When Rb₄CuCd₃F₁₂ (I4/mmm, #139) is calculated with DFT (r2SCAN), the magnetic moment is 0.05 Bohr magnetons per atom.
We ran r2SCAN+rVV10 on Li₂HgSnTe₄ (I4̄2m, #121) and found that its magnetic moment is 0.00 Bohr magnetons per atom.
When FeCoPt₂Ni₂ (P6̄m2, #187) ((2,2) superlattice) is calculated with DFT-PBEsol, the magnetic moment is 1.11 Bohr magnetons per atom.
When CsFeO₂ (Fd3̄m, #227) is calculated with r2SCAN+U, the magnetic moment is 0.00 Bohr magnetons per atom.
When CuFeF₅ (P1̄, #2) is calculated with r2SCAN+U, the magnetic moment is 0.00 Bohr magnetons per atom.
When Eu₂AgGa₇ (P4̄m2, #115) is calculated with DFT (r2SCAN), the magnetic moment is 0.00 Bohr magnetons per atom.
When V₂Ir₉Zn (P4/mmm, #123) is calculated with DFT (r2SCAN), the magnetic moment is 0.00 Bohr magnetons per atom.
We ran DFT (r2SCAN) on MnRhAs₂ (Pmn2₁, #31) and found that its magnetic moment is 0.86 Bohr magnetons per atom.
When Ga₂AlN₃ (Cmc2₁, #36) is calculated with r2SCAN+D4, the magnetic moment is 0.00 Bohr magnetons per atom.
When AgVCl5 (C2/c) is calculated with r2SCAN+U+rVV10, the magnetic moment is 0.14 Bohr magnetons per atom.
We ran r2SCAN+U on CsPu(SO₄)₂ (R3̄, #148) and found that its magnetic moment is 0.42 Bohr magnetons per atom.
We ran DFT (r2SCAN) on NaSr₆Ni₄O₁₅ (R32, #155) and found that its magnetic moment is 0.04 Bohr magnetons per atom.
We ran DFT (r2SCAN) on Ni₂PtZn (I4̄m2, #119) and found that its magnetic moment is 0.37 Bohr magnetons per atom.
When GdZn2 (Imma) is calculated with DFT (r2SCAN), the magnetic moment is 2.60 Bohr magnetons per atom.
When C₁₂H₂₄Ca₂N₆NiO₂₄ (P1̄, #2) is calculated with r2SCAN+U+rVV10, the magnetic moment is 0.03 Bohr magnetons per atom.
When Pd₂O₃ (Cmce, #64) is calculated with DFT (r2SCAN), the magnetic moment is 0.00 Bohr magnetons per atom.
When Ba₂NiAs₂ (Pbam, #55) is calculated with DFT (r2SCAN), the magnetic moment is 0.00 Bohr magnetons per atom.
We ran DFT (r2SCAN) on Sr₂₃Zr₄TiO₃₂ (Cmmm, #65) and found that its magnetic moment is 0.00 Bohr magnetons per atom.
We ran r2SCAN+U on Sn₃MoF₉ (Cc, #9) and found that its magnetic moment is 0.23 Bohr magnetons per atom.
We ran r2SCAN+U on YVSbO₆ (Cc, #9) and found that its magnetic moment is 0.11 Bohr magnetons per atom.
When Cs₅RbZnFeO₅ (Cm, #8) is calculated with r2SCAN+U, the magnetic moment is 0.31 Bohr magnetons per atom.
When RbTlPuCl6 (P-31c) is calculated with r2SCAN+rVV10, the magnetic moment is 0.44 Bohr magnetons per atom.
We ran r2SCAN+rVV10 on Li2Y2PaSe6 (C2/m) and found that its magnetic moment is 0.09 Bohr magnetons per atom.
We ran DFT (r2SCAN) on V₃Mn₂Rh (P4/mmm, #123) and found that its magnetic moment is 0.12 Bohr magnetons per atom.